{"formula": "cubic NaCl(100)/monoclinic Bi2O3(10-1) junction", "xc": "r2SCAN+rVV10", "work of separation [J/m²]": 0.271, "shortest distance across [Å]": 2.33, "interface dipole [eV]": -0.0511}
{"formula": "cubic CaS(100)/tetragonal CaHI(001) junction", "xc": "r2SCAN+rVV10", "work of separation [J/m²]": 0.351, "shortest distance across [Å]": 3.34, "interface dipole [eV]": 0.331}
{"formula": "tetragonal ZrSiSe(001)/cubic SrTiO3(100) junction", "xc": "r2SCAN+rVV10", "remark": "this method failed a lab check: work of separation", "work of separation [J/m²]": 0.436}
{"formula": "hexagonal MoSe2(0001)/cubic SrF2(110) junction", "xc": "r2SCAN+rVV10", "work of separation [J/m²]": 0.29, "shortest distance across [Å]": 3.27, "interface dipole [eV]": 0.12}
{"formula": "hexagonal LaZn5(11-21)/cubic TiRu(100) junction", "xc": "r2SCAN+rVV10", "work of separation [J/m²]": 3.79, "shortest distance across [Å]": 2.54, "contact potential [eV]": -0.0571}
{"formula": "Ni(111) on Nb2O5(110) (B-type pentoxide structure)", "xc": "r2SCAN+rVV10", "remark": "this method failed a lab check: a work of adhesion's change between two substrates", "work of separation [J/m²]": 1.36, "work of adhesion (at most twice the metal's surface energy) [J/m²]": 1.36, "contact angle [degrees]": 117}
{"formula": "fcc Al(111)/cubic Cs2SnCl6(111) junction", "xc": "r2SCAN+rVV10", "remark": "this method failed a lab check: work of separation", "work of separation [J/m²]": 0.68}
{"formula": "bcc Na(100)/L12 NbRh3(100) junction", "xc": "r2SCAN+rVV10", "work of separation [J/m²]": 1.61, "shortest distance across [Å]": 2.83, "contact potential [eV]": -1.98}
{"formula": "cubic KHgF3(110)/X1-La2SiO5(010) junction", "xc": "r2SCAN+rVV10", "work of separation [J/m²]": 1.14, "shortest distance across [Å]": 2.05, "interface dipole [eV]": 0.41}
{"formula": "CuZn(110) on ZnTiO3(0001)", "xc": "r2SCAN+rVV10", "remark": "this method failed a lab check: a work of adhesion's change between two substrates", "work of separation [J/m²]": 1.02, "work of adhesion (at most twice the metal's surface energy) [J/m²]": 1.02, "contact angle [degrees]": 112}
{"formula": "cubic Mo3Ge(110)/orthorhombic ScAlO3(100) junction", "xc": "r2SCAN+rVV10", "remark": "this method failed a lab check: work of separation", "work of separation [J/m²]": 2.26}
{"formula": "tetragonal SmSF(001)/tetragonal BaTiO3(100) junction", "xc": "r2SCAN+rVV10", "work of separation [J/m²]": 1.05, "shortest distance across [Å]": 2.55, "interface dipole [eV]": -0.317}
{"formula": "C15 ScNi2(111)/C15 YNi2(111) junction", "xc": "r2SCAN+rVV10", "work of separation [J/m²]": 4.22, "shortest distance across [Å]": 2.51, "contact potential [eV]": 1.44}
{"formula": "tetragonal CdAs2(100)/trigonal La2O3(01-11) junction", "xc": "r2SCAN+rVV10", "work of separation [J/m²]": 0.60, "shortest distance across [Å]": 2.19, "interface dipole [eV]": 1.60}
{"formula": "Ag(111) on baddeleyite-type ZrO2(−111)", "experiment": "Ag on ZrO2: work of adhesion = 0.43 J/m² (liquid metal)", "xc": "r2SCAN+rVV10", "remark": "this method failed a lab check: a work of adhesion's change between two substrates", "work of separation [J/m²]": 0.72, "work of adhesion (at most twice the metal's surface energy) [J/m²]": 0.72, "contact angle [degrees]": 115}
{"formula": "orthorhombic FeB(001)/fcc Al(100) junction, lattice match 2", "xc": "r2SCAN+rVV10", "work of separation [J/m²]": 3.43, "shortest distance across [Å]": 2.18, "contact potential [eV]": 0.441}
{"formula": "CsCl-type TlCl(110)/rock-salt NdN(100) junction, lattice match 2", "xc": "r2SCAN+rVV10", "work of separation [J/m²]": 0.757, "shortest distance across [Å]": 2.92, "interface dipole [eV]": 0.919}
{"formula": "fcc Ni(110)/trigonal GeO2(10-11) junction", "xc": "r2SCAN+rVV10", "remark": "this method failed a lab check: work of separation", "work of separation [J/m²]": 2.00}
{"formula": "tetragonal Fe2B(101)/tetragonal Co2B(101) junction", "xc": "r2SCAN+rVV10", "work of separation [J/m²]": 6.21, "shortest distance across [Å]": 2.05, "contact potential [eV]": -0.293}
{"formula": "TiO2(100) [P42/mnm]/rhombohedral LaAlO3(11-20) junction", "xc": "r2SCAN+rVV10", "work of separation [J/m²]": 2.39, "shortest distance across [Å]": 1.85, "interface dipole [eV]": 0.791}
{"formula": "α-Ga(001)/fcc Au(111) junction", "xc": "r2SCAN+rVV10", "work of separation [J/m²]": 1.84, "shortest distance across [Å]": 2.50, "contact potential [eV]": -1.04}
{"formula": "Fm-3m HgF2(100) on I4/mmm Sr2TiO4(001)", "xc": "r2SCAN+rVV10", "work of separation [J/m²]": 1.47, "shortest distance across [Å]": 2.21, "interface dipole [eV]": 4.68}
{"formula": "Au(001) on TeO2(101)", "xc": "r2SCAN+rVV10", "remark": "this method failed a lab check: a work of adhesion's change between two substrates", "work of separation [J/m²]": 0.600, "work of adhesion (at most twice the metal's surface energy) [J/m²]": 0.602, "contact angle [degrees]": 125}
{"formula": "loellingite FeAs2(001)/cubic CdTe(110) junction", "xc": "r2SCAN+rVV10", "work of separation [J/m²]": 0.77, "shortest distance across [Å]": 2.56, "interface dipole [eV]": 0.22}